First-principles data

We ran r2SCAN on SrIrO4 [Pbcm] and found that its formation energy is -1.62 eV per atom.
We ran r2SCAN on tetragonal Hf$_4$MoAl$_3$ [P4/mmm] and found that its calculated band gap in the presence of spin-orbit coupling is 0.00 eV.
We ran PBEsol+DMFT on tetragonal MoRh$_8$ [I4/mmm] ((001) in-plane biaxial strain of -2%) and found that its largest persistent d-electron local moment in the paramagnet is 0.095 μ_B, its largest unscreened (instantaneous) d-shell local moment is 1.775 μ_B and its m*/m$_{band}$ is 1.192.
When hexagonal Ti [P6$_3$/mmc] is calculated with r2SCAN, the stiffness coefficient c$_{11}$ is 177 GPa, the stiffness coefficient c$_{12}$ is 109 GPa, the stiffness coefficient c$_{13}$ is 58.2 GPa, the stiffness coefficient c$_{33}$ is 177 GPa and the stiffness coefficient c$_{44}$ is 44.4 GPa.
We ran PBEsol on monoclinic Ag$_2$HgPbS$_2$Te$_2$ [C2] (uniaxial strain ε = -1% along [010]) and found that its DOS near E$_F$ (about ±0.2 eV) is 0.252 states/eV per atom, its E$_{strain}$ is 0.160 meV/atom and its applied uniaxial stress (σ > 0 for tension) is -0.179 GPa.
We ran r2SCAN on hexagonal Nb$_4$GeC$_2$P [P$\bar{6}$m2] and found that its imaginary dielectric function ε$_2$ (interband only) at 0.5 eV is 49, its imaginary dielectric function ε$_2$ (interband only) at 0.75 eV is 35, its imaginary dielectric function ε$_2$ (interband only) at 1 eV is 43, its imaginary dielectric function ε$_2$ (interband only) at 1.25 eV is 32, its imaginary dielectric function ε$_2$ (interband only) at 1.5 eV is 27 and its imaginary dielectric function ε$_2$ (interband only) at 2 eV is 20.
We ran r2SCAN with HSE06 band edges on an O$_\text{F}$ center in monoclinic ErMoO$_4$F [P2$_1$/c] and found that its spectral width of the emission at T = 300 K (e⁻ capture, initial q = 0) is 0.78 eV.
We ran r2SCAN on monoclinic CaAgAu [C2/m] and found that its stiffness coefficient c$_{46}$ is 1.9 GPa.
We ran r2SCAN with HSE06's shift on amorphous Hf$_{0.56}$La$_{0.37}$Si$_{0.07}$O$_{1.81}$ (remark: a learned potential made the glass) and found that its calculated band gap energy by the Tauc method is 5.519 eV and its index of refraction (n) for 633 nm light is 2.034.
When HfSi5C6 [R3] (-3% biaxial strain in the (0001) plane) is calculated with r2SCAN+D3(BJ), the calculated smallest valence-to-conduction band gap at the same k-point is 2.452 eV.
We ran r2SCAN with HSE06 band edges on a v$_\text{Ga}$ center in α-Ga$_4$GeO$_8$ (4i site, fractional coordinates 0.46, 0, 0.28, growth regime where this defect forms most readily) and found that its formation energy (E$_F$ = E$_g$/2) is 4.50 eV.
We ran r2SCAN+D4 on monoclinic Ge$_4$SiS$_6$ [Cc] and found that its interlayer sliding barrier is 6.72 meV/Å² and its sliding energy barrier (higher value if there are two interlayer gaps) is 6.72 meV/Å².
We ran r2SCAN+rVV10 with HSE06 band edges on a TlSe (211)/RbAu (110) stack and found that its valence-band edge of TlSe above that of RbAu is -0.0688 eV and its conduction-band edge of TlSe above that of RbAu is 0.274 eV.
We ran HSE06 on K2YbI4 [I4/mmm] and found that its calculated min. direct gap is 3.06 eV, its calculated band gap in the presence of spin-orbit coupling is 2.45 eV and its calculated E$_g$^dir (with SOC) is 2.45 eV.
When tetragonal ordered Mg$_{0.25}$Cd$_{0.75}$Te [I$\bar{4}$2m] is calculated with HSE06, the unit-cell parameter a is 6.534 angstrom, the c is 13.08 angstrom, the ρ$_{calc}$ is 5.186 g/cm³, the mean distance to the closest neighbouring atom is 2.813 angstrom, the minimum first-shell coordination distance d$_{min}$ of Cd is 2.841 angstrom and the longest Cd–neighbour distance in the first coordination sphere is 2.843 angstrom.
We ran PBEsol on orthorhombic In$_2$Al$_2$P$_3$Sb [Amm2] and found that its compression modulus is 67 GPa.
We ran r2SCAN on tetragonal CaY$_2$Cu$_2$Au [I4mm] and found that its DOS near E$_F$ (about ±0.4 eV) is 0.602 states/eV per atom.
We ran r2SCAN shifted to the HSE06 gap on monoclinic SrAg$_2$SiSe$_2$S$_2$ [C2] and found that its long-wavelength refractive index is 2.47, its high-frequency relative permittivity is 6.08, its optical constant n at 589 nm is 2.64, its long-wavelength refractive-index anisotropy is 0.164, its birefringence at 589 nm is 0.210 and its photon energy at which the direct absorption coefficient reaches 1 μm⁻¹ is 2.74 eV.
When Pnnm PtGe2(110) on F-43m TiPtGe(110) is calculated with r2SCAN+rVV10 with HSE06 band edges (remark: this method failed a lab check: a barrier's change between two metals on one substrate), the electron injection barrier is 1.00 eV and the hole injection barrier is 0.503 eV.
When a Sb$_\text{Mg}$ center in cubic Mg$_6$SiO$_8$ [Fm$\bar{3}$m] (substituted fraction x = 1/12) is calculated with PBE0 (remark: doubtful: the run may have ended in a false, metastable or unconverged electronic or spin state), the calculated largest E$_g$ near the Fermi energy is 2.375 eV, the calculated E$_{LUMO}$ − E$_{HOMO}$ is 0.000 eV, the total magnetic moment per cell is 0.000 μ_B and the max. atomic spin moment m$_s$ is 0.000 μ_B.
When a perovskite LuGaO$_3$(112) slab is calculated with r2SCAN, the surface ionization potential (IP) is 6.57 eV.
We ran HSE06 on an Au$_\text{Pd}$ center (10-fold site) in monoclinic Ca$_2$Pd$_6$Sb [C2/m] (substituted fraction x = 1/24) (remark: doubtful: it includes the strain energy of another functional's geometry) and found that its substitution energy is 0.36 eV.
We ran PBEsol on Ni10CuPd [P-6m2] and found that its DOS near E$_F$ (about ±0.4 eV) is 1.505 states/eV per atom, its spin polarization ratio near the Fermi energy is -71.49 % and its max. atomic spin moment m$_s$ is 0.765 μ_B.
We ran r2SCAN+rVV10 on (C8H6O4)(C4H4N2) [P-1] and found that its E_above_hull is 216 meV/atom, its cohesive energy is 5.19 eV per atom and its ρ$_{calc}$ is 1.61 g/cm³.